tetragonal Nb-Co-Ni compound Nb4CoNi (I422, tetragonal); DFT-r2SCAN; % change in a per 1% change in cell volume: 0.34; axial strain εc (%) at a volume strain of 1%: 0.33
tetragonal Zn2GaPN4 (I-4, tetragonal); DFT-r2SCAN; % change in a per 1% change in cell volume: 0.34; axial strain εc (%) at a volume strain of 1%: 0.32
monoclinic Sb2AsS2 (C2/m, monoclinic); r2SCAN+rVV10; % change in a per 1% change in cell volume: 0.46; percent change in lattice parameter b per 1% change in volume: 0.08; axial strain εc (%) at a volume strain of 1%: 0.41
trigonal BaAg2MgV2O8 (P-3, trigonal); DFT-r2SCAN; % change in a per 1% change in cell volume: 0.25; axial strain εc (%) at a volume strain of 1%: 0.50
trigonal Ag3O (silver oxide) (P-31m, trigonal); DFT-r2SCAN; % change in a per 1% change in cell volume: 0.46; axial strain εc (%) at a volume strain of 1%: 0.09
orthorhombic LiLa4NiO8 (lithium lanthanum nickel oxide) (Cmmm, orthorhombic); r2SCAN+U; % change in a per 1% change in cell volume: 0.36; percent change in lattice parameter b per 1% change in volume: 0.27; axial strain εc (%) at a volume strain of 1%: 0.37
orthorhombic EuIrGe2 (europium iridium germanide) (Cmcm, orthorhombic); DFT-r2SCAN; % change in a per 1% change in cell volume: 0.44; percent change in lattice parameter b per 1% change in volume: 0.18; axial strain εc (%) at a volume strain of 1%: 0.38
orthorhombic Ti-W compound TiW3 (Immm, orthorhombic); DFT-r2SCAN; % change in a per 1% change in cell volume: 0.30; percent change in lattice parameter b per 1% change in volume: 0.31; axial strain εc (%) at a volume strain of 1%: 0.39
Ca5As3 (P63/mcm); r2SCAN+rVV10; % change in a per 1% change in cell volume: 0.21; axial strain εc (%) at a volume strain of 1%: 0.58
CuMoO3F2 (P21/m); DFT-r2SCAN; % change in a per 1% change in cell volume: 0.18; percent change in lattice parameter b per 1% change in volume: 0.53; axial strain εc (%) at a volume strain of 1%: 0.20
triclinic BaCoP2O7 (P-1, triclinic); r2SCAN+U; % change in a per 1% change in cell volume: 0.11; percent change in lattice parameter b per 1% change in volume: 0.69; axial strain εc (%) at a volume strain of 1%: 0.24
hexagonal Zr2NiP2 (zirconium nickel phosphide) (P6_3/mmc, hexagonal); DFT-r2SCAN; % change in a per 1% change in cell volume: 0.25; axial strain εc (%) at a volume strain of 1%: 0.49
trigonal Ca9O2F14 (P-3, trigonal); DFT-r2SCAN; % change in a per 1% change in cell volume: 0.32; axial strain εc (%) at a volume strain of 1%: 0.36
monoclinic BaSc2F8 (barium scandium fluoride) (C2/m, monoclinic); DFT-r2SCAN; % change in a per 1% change in cell volume: 0.28; percent change in lattice parameter b per 1% change in volume: 0.36; axial strain εc (%) at a volume strain of 1%: 0.33
tetragonal Ni-Pt compound NiPt3 (I4/mmm, tetragonal); DFT-r2SCAN (remark: In frozen waves, with the same functional and other k-points, the mode nearest to the one at 110 cm⁻¹ lies at 100, so that frequency is doubtful); % change in a per 1% change in cell volume: 0.35; axial strain εc (%) at a volume strain of 1%: 0.31
rhombohedral Sb2Se3; r2SCAN+rVV10; % change in a per 1% change in cell volume: 0.15; axial strain εc (%) at a volume strain of 1%: 0.70
tetragonal LaNb4O6 (lanthanum niobium oxide) (P4/mmm, tetragonal); DFT-r2SCAN (remark: In frozen waves, with the same functional and other k-points, the mode nearest to the one at 116 cm⁻¹ lies at 137, so that frequency is doubtful); % change in a per 1% change in cell volume: 0.28; axial strain εc (%) at a volume strain of 1%: 0.43
B6As (R-3m); DFT-r2SCAN; % change in a per 1% change in cell volume: 0.30; axial strain εc (%) at a volume strain of 1%: 0.39
Ba4IrO6 (R-3c); DFT-r2SCAN; % change in a per 1% change in cell volume: 0.37; axial strain εc (%) at a volume strain of 1%: 0.26
NiGa5 (I4/mcm); DFT-r2SCAN; % change in a per 1% change in cell volume: 0.40; axial strain εc (%) at a volume strain of 1%: 0.20
post-perovskite CaRhO3; DFT-r2SCAN; % change in a per 1% change in cell volume: 0.27; percent change in lattice parameter b per 1% change in volume: 0.49; axial strain εc (%) at a volume strain of 1%: 0.25
HfCuGe2 (P4/nmm); DFT-r2SCAN; % change in a per 1% change in cell volume: 0.30; axial strain εc (%) at a volume strain of 1%: 0.40
YZn12 (I4/mmm); DFT-r2SCAN; % change in a per 1% change in cell volume: 0.30; axial strain εc (%) at a volume strain of 1%: 0.40
orthorhombic Ca-Pt-In compound CaPtIn2 (Cmcm, orthorhombic); DFT-r2SCAN; % change in a per 1% change in cell volume: 0.23; percent change in lattice parameter b per 1% change in volume: 0.42; axial strain εc (%) at a volume strain of 1%: 0.35
Ti3GaC2 MAX phase; DFT-r2SCAN; % change in a per 1% change in cell volume: 0.30; axial strain εc (%) at a volume strain of 1%: 0.39
Fe2AlGe (P4/mmm); DFT-r2SCAN; % change in a per 1% change in cell volume: 0.23; axial strain εc (%) at a volume strain of 1%: 0.54